Simulation summary

| compound | space group | system | method | remark | result | expt. |
|---|---|---|---|---|---|---|
| rock-salt SrS | Fm-3m | +1.5% biaxial strain in the (001) plane, other dimensions held | HSE06@PBE | - | calculated smallest valence-to-conduction band gap at the same k-point 4.034 eV | unstrained SrS (NaCl type, Fm-3m): smallest direct gap 4.83 eV (single crystal, 2 K, direct gap at X point) |
| NaCuSe | P63/mmc | - | a learned potential, Reuss's bound at 300 K, on a structure that the potential relaxed and DFT didn't | - | MLFF Reuss bound on the bulk modulus at T = 300 K 32.6 GPa | - |
| LiZnIn2P3 | I-4m2 | - | r²SCAN | - | crystallographic density D_x 4.39 g/cm³; ΔE vs. competing phases 36 meV/atom; energy of cohesion 3.03 eV per atom | - |
| FeVSi2 | P2_1 | (100)-oriented surface, 9.1 Å film | GGA-PBEsol | doubtful | average nearest-neighbor distance 2.312 Å; vertical distance between the film's topmost and bottommost nuclei 7.670 Å; minimum interatomic distance 2.200 Å | - |
| K3Zn2GaSb3 | P31m | - | r2SCAN+rVV10 | - | total magnetic moment per atom 0.00 μB per atom | - |
| RbFeOF2 | Cm | - | r2SCAN+U | - | E_form -2.43 eV per atom | - |
| Li2MgIn3 | Pmma | wavelength: 190, thickness: 10 | r2SCAN, for the best-conducting or the mean polarisation | - | energy ħω_pl of the lowest plasma resonance (highest-conductivity or mean polarisation) 11.53 eV | - |
| CaMgFeH6 | F-43m | - | SevenNet-0 (machine-learned potential) | - | E_form -0.46 eV per atom | - |
| HfAu | P4/nmm | - | r²SCAN | - | E_form -0.58 eV per atom | - |
| WNiB2 | Pnma | - | GGA-PBE | - | crystallographic density D_x 11.84 g/cm³; energy of cohesion 6.75 eV per atom; D(E_F) 0.24 per eV per atom | - |
| Li2CaSn2 | I4/mmm | - | GGA-PBE | - | crystallographic density D_x 3.93 g/cm³; ΔE vs. competing phases 46 meV/atom; energy of cohesion 2.74 eV per atom; D(E_F) 0.43 per eV per atom | - |
| 4H-cadmium bromide | - | - | r2SCAN+rVV10 | - | mean atomic volume 28.7 Å3/atom | - |
| In3AlF6 | Pnnm | - | an independent-particle absorption spectrum (r2SCAN, shifted to HSE06's gap) | - | double refraction for 589 nm light 5.074; calculated absorption onset relative to the band gap 0.13 eV | - |
| Na5ScO2F4 | P-3m1 | - | HSE | - | calculated band gap E_g 6.08 eV | - |
| Cs2SnSiI6 | I4/m | - | HSE | - | calculated minimum direct band gap 0.19 eV | - |
| SnSiO4 | I-4 | - | GGA-PBEsol | - | shear modulus (VRH average) 13.11 GPa; Young's modulus (Voigt–Reuss–Hill average) 32.04 GPa; elastic constant C11 45.83 GPa; elastic constant C12 -6.17 GPa; elastic constant C13 15.39 GPa | - |
| K2ZrSnS4 | P2/c | - | r2SCAN+rVV10 | - | crystallographic density D_x 3.47 g/cm³; ΔE vs. competing phases -8 meV/atom; energy of cohesion 4.39 eV per atom | - |
| Rb2NbVO6 | P21/m | - | HSE | - | calculated band gap E_g 4.77 eV | - |
| Au3TlSi | P4/nmm | - | r²SCAN | - | ΔE vs. competing phases 40 meV/atom | - |
| PbCrO(BO3) | Pnma | - | r2SCAN+U | - | E_form -2.25 eV per atom | - |
| hexagonal yttrium oxysulfide | P-3m1 | - | r²SCAN | - | E_form -3.52 eV per atom | - |
| hexagonal gallium nitride | - | (10-10)-oriented surface, 11.0 Å film | GGA-PBE | - | surface ionization potential (IP) 5.67 eV | GaN (P63mc): surface ionisation energy 7.5 eV (p-type; sum of electron affinity and band gap) |
| LiCuBr2 | Pmn21 | Cd substituting for Cu, 12.5% Cd | GGA-PBE | doubtful | total magnetization of the cell 0.926 μ_B | - |
| Y2NiFeO6 | P2_1/c | - | r2SCAN+U | - | crystallographic density D_x 5.87 g/cm³; ΔE vs. competing phases 12 meV/atom; D(E_F) 0.12 per eV per atom | - |
| NiTiCl6 | R-3 | - | r2SCAN+U | - | total magnetic moment per atom 0.00 μB per atom | - |
| LiZnSb (lithium zinc antimonide) | F-43m | - | a calculation of effective masses (r2SCAN on HSE06's structure, without spin-orbit coupling) | - | m_h* along the lightest direction 0.26 m₀; highest hole effective mass in any crystal direction 0.26 m₀; energy separation to the next band at the valence band maximum 0.00 eV; smallest vertical gap to the next band up among states near the conduction band edge 0.17 eV; smallest energy separation to the next band among states near the valence band maximum 0.00 eV; larger of the average electron and hole effective masses in r2SCAN 0.26 m₀ | - |
| hexagonal zinc sulfide | - | -1% uniaxial strain along [0001] | PET-OMat-S (machine-learned potential) | - | frequency of the lowest Γ-point optical mode (negative values denote imaginary frequencies) 75.34 cm-1 | - |
| TaNbW2Mo2 | Amm2 | 1 + 1 superlattice | SevenNet-l3i5 (machine-learned potential) | - | mean atomic volume 16.7 Å3/atom | - |
| CdTeO3 | Pnma | - | GGA-PBE | - | crystallographic density D_x 6.42 g/cm³; ΔE vs. competing phases 19 meV/atom; energy of cohesion 3.57 eV per atom | CdTeO3 (cubic): density 5.99 g/cm³ |
| ThI2Cl2 | I4_122 | - | GGA-PBE | - | crystallographic density D_x 4.00 g/cm³; ΔE vs. competing phases 12 meV/atom; energy of cohesion 4.07 eV per atom | - |
| Li2HgGeO4 | I-42m | - | GGA-PBEsol | - | max. thickness-shear k² 10.6 %; max. clamped-film piezoelectric constant e31,f 0.91 C/m²; largest ratio of the squared effective piezoelectric coefficient e31,f to the absolute permittivity 7.5 GPa | - |
| P8O17 | P1 | - | r2SCAN+D4 | - | crystallographic density D_x 2.40 g/cm³; ΔE vs. competing phases 84 meV/atom | - |